Calculated properties

SrCdGe2O6 (R3) by HSE -> net magnetization 0.0 μB per atom